Computed values

- Cs₂H₆NaRh (P3̄m1): DFT-r2SCAN average Bader volume of Cs 42.4 Å³, average Bader volume of Na 10.5 Å³, average Bader volume of Rh 18.0 Å³, average Bader volume of H 12.7 Å³
- BaIn2GaGe (Imm2): DFT-r2SCAN average Bader volume of Ba 28.6 Å³, average Bader volume of In 27.2 Å³, average Bader volume of Ga 24.0 Å³, average Bader volume of Ge 27.3 Å³